YZnNiGe₂ (I4̄m2, no. 119) by r2SCAN -> resistivity times mean free path, ρλ (along c) 24.07 10⁻¹⁶ Ω m²
Y₂Al (I4/mcm, no. 140), lattice parameters set to Y₂Ga values by PBEsol -> resistivity times mean free path, ρλ (along c) 12.18 10⁻¹⁶ Ω m²
Pt4SiP (R-3m), on the lattice of Rh4SiP by PBEsol -> resistivity times mean free path, ρλ (along c) 7.759 10⁻¹⁶ Ω m²
SrZn2Ge2 (P-3m1), on the lattice of SrSn2Ge2 by r2SCAN -> resistivity times mean free path, ρλ (along c) 23.54 10⁻¹⁶ Ω m²